Compound  Space group  Method  Result
PuBr2Cl2  Cmmm, no. 65  r2SCAN+rVV10  magnitude of the Pu spin magnetic moment with spin-orbit coupling 3.70 μB; net spin moment with SOC 3.85 μB per formula unit
PNS  P32  GGA-PBEsol  formation enthalpy -0.1 eV/atom
Ti3VGa2N2  P3m1, no. 156  r²SCAN  shear elastic modulus 123 GPa; Young's modulus E 297 GPa
HfTaSi  Ima2, no. 46  r²SCAN  lowest optical phonon frequency at Γ (imaginary shown as negative) 111.7 cm⁻¹